We ran PBE+D3(BJ) on monoclinic TiSnSe4 [P2/m] and found that its cell volume V (Z = 1) is 139.4 Å³.
We ran r2SCAN+rVV10 on cubic Ca3SnS4 [Pm-3m] and found that its unit cell volume is 185.5 Å³ and its number of atoms in the cell is 8.
When ThSi2-type BaGe2 [I41/amd] is calculated with rMS-RPBEl, the unit-cell volume is 346.5 Å³ and the number of formula units Z is 4.
When tetragonal Bi2GeTe4 [I-4m2] is calculated with GGA-PBEsol, the unit cell volume (Z = 2) is 453.3 Å³.
We ran PBE+D3(BJ) on monoclinic Sn4SSe6Te [Pm] and found that its cell volume V is 313.0 Å³, its number of atoms in the cell is 12 and its volume per atom is 26.08 Å³.
When orthorhombic In3Pb [Cmmm] is calculated with optB86b-vdW, the cell volume (8 atoms) is 221.7 Å³.
We ran MS0 on monoclinic Ag2SiS3 [Cc] and found that its unit-cell volume is 510.3 Å³, its number of formula units Z is 4 and its volume per atom is 21.26 Å³.
We ran PET-OMat-S (machine-learned potential) on tetragonal Ti6RhCu [I4/mmm] and found that its conventional cell volume is 254.2 Å³, its number of formula units Z is 2 and its volume per atom is 15.89 Å³.
We ran r²SCAN on orthorhombic lanthanum monosilicide [Cmcm] and found that its unit cell volume is 207.4 Å³ and its number of formula units Z is 4.
We ran DFT-LDA on Al [Fm-3m] and found that its unit cell volume (4 atoms) is 63.50 Å³ and its volume per atom is 15.88 Å³.
We ran AM05 on rocksalt tin monoarsenide [Fm-3m] and found that its volume of the conventional unit cell is 186.5 Å³, its number of formula units Z is 4 and its volume per atom is 23.32 Å³.
When perovskite potassium metatantalate is calculated with GGA-PBEsol, the unit cell volume is 63.57 Å³, the number of atoms in the cell is 5 and the volume per atom is 12.71 Å³.
We ran GGA-PBE on Hf3Zr4Si [Pmm2] and found that its conventional cell volume is 173.6 Å³ and its number of formula units Z is 1.
When cubic Co4InS8 [F-43m] is calculated with GGA-PBEsol, the unit cell volume (Z = 4) is 893.3 Å³.
We ran SevenNet-0 (machine-learned potential) on LuScAu2O6 [P2/m] and found that its conventional cell volume (Z = 1) is 137.3 Å³ and its volume per atom is 13.73 Å³.
When cubic NaLaRhH6 [F-43m] is calculated with r2SCAN+rVV10, the volume of the conventional unit cell (Z = 4) is 385.6 Å³.
When Cu2HgGeSTe2Se [Cm] is calculated with HSE, the unit-cell volume is 404.3 Å³ and the number of formula units Z is 2.
When rhombohedral SrTl2Se2O8 [R-3m] is calculated with r²SCAN, the unit cell volume (hexagonal axes) is 637.8 Å³ and the number of formula units Z is 3.
When cubic platinum ditelluride [Pa-3] is calculated with DFT-LDA, the unit cell volume is 287.8 Å³ and the number of atoms in the cell is 12.
When TaSbO5 [Amm2] is calculated with PET-MAD-S 1.6 (machine-learned potential), the volume of the conventional unit cell is 192.0 Å³ and the number of formula units Z is 2.
When orthorhombic ScInAl2O6 [Imm2] is calculated with GGA-PBE, the conventional cell volume is 201.5 Å³ and the number of atoms in the cell is 20.
We ran HSE on Rb4TeSSe4 [Cm] and found that its unit cell volume is 718.5 Å³, its number of atoms in the cell is 20 and its volume per atom is 35.93 Å³.
We ran DFT-LDA on tetragonal TaNbP2 [P4/mmm] and found that its unit cell volume is 62.73 Å³ and its number of formula units Z is 1.
We ran GGA-PBEsol on TiMoCo6 [P-6m2] and found that its unit cell volume is 88.16 Å³ and its number of atoms in the cell is 8.
We ran r²SCAN on monoclinic Y6P3TeS2 [C2/m] and found that its conventional cell volume is 562.2 Å³, its number of formula units Z is 2 and its volume per atom is 23.43 Å³.
When tetragonal Zr3HfCN3 [P4/mmm] is calculated with GGA-PBEsol, the cell volume is 95.08 Å³ and the number of formula units Z is 1.
We ran GGA-PBE on K3SbS4 [Cmc21] and found that its unit cell volume (32 atoms) is 985.0 Å³.
We ran GGA-PBEsol on monoclinic Ir2As3N [P21] and found that its unit cell volume is 186.8 Å³ and its number of formula units Z is 2.
We ran PET-OMat-S (machine-learned potential) on monoclinic Mn16PbGe [C2/m] and found that its unit cell volume is 420.3 Å³, its number of atoms in the cell is 36 and its volume per atom is 11.67 Å³.
We ran r²SCAN on 6H-perovskite Ba3YRu2O9 and found that its unit cell volume is 437.7 Å³ and its number of atoms in the cell is 30.
We ran SevenNet-l3i5 (machine-learned potential) on Sc2In3AlN6 [P3m1] and found that its cell volume is 141.7 Å³ and its number of formula units Z is 1.
When tetragonal GeSi11 [P-4m2] is calculated with PET-OMat-S (machine-learned potential), the unit-cell volume is 247.8 Å³ and the number of formula units Z is 1.